DFT results

Compound & Space group & Functional & Electron DOS effective mass [m_e] & Effective conduction band density of states (300 K) [cm⁻³] & Energy distance from the lowest conduction band to the next [eV] & Effective mass of holes [m_e] & Hole density-of-states effective mass [m_e] & Hole effective density of states (Nv) at 300 K [cm⁻³] \\
\hline
cesium selenide (Cs$_{2}$Se) & Fdd2 & r²SCAN+rVV10 & 0.32 & 4.6e+18 & 0.89 & 5.5 & 14 & 1.3e+21 \\
Ba$_{4}$GaSbO$_{8}$ & Cmmm & r²SCAN & 0.44 & 7.3e+18 & 0.90 & 2.8 & 5.8 & 3.5e+20 \\